Calculated properties

At the DFT (r2SCAN) level, TmCd2SbO6 (space group R3) (remark: 4f levels left out) shows a calculated energy band gap of 2.5 eV.
At the r2SCAN+rVV10 level, Sn2PtS6 (space group P-31m) shows a max. Γ phonon freq. (computed cell) of 338.1 1/cm.
At the r2SCAN+rVV10 level, the (1 0 1) AgCuBeSiTe4 surface (space group I-4) shows a surface energy per unit area of 0.5 J/m².
According to LDA (VWN), A15 V3Ga (space group Pm-3n) (remark: doubtful) has a magnetic moment per atom of 0.0 Bohr magnetons per atom.
According to DFT (r2SCAN), Rb2Hf3OF12 (space group R-3m) (300 K) has a phonon thermal conductivity (κph) of 1.2 W/m-K, an isotopically pure κph of 1.2 W/m-K, a lattice thermal conductivity at a crystallite size of 100 nm of 1.1 W/m-K, a thermal diffusivity α (lattice only) of 0.50 mm²/s, a CV of 2.46 MJ/(m³ K) and an anharmonic phonon linewidth as a percentage of phonon frequency (weighted by heat capacity) of 3.2.
At the DFT (r2SCAN) level, amorphous TiSi (atomic ratio Ti:Si = 60:40) (remark: a learned potential made the glass) shows a harmonic heat capacity at 500 K of 0.593 J g⁻¹ K⁻¹ and a harmonic heat capacity at 600 K of 0.603 J g⁻¹ K⁻¹.
According to r2SCAN+rVV10 with HSE06 band edges, the Sn(100)/spinel-structured MgAl2O4(001) interface has an n-type SBH of 3.40 eV.
At the HISS+SOC level, MgCd3Hg2S6 (space group P3m1) shows a calculated energy band gap of 1.8 eV.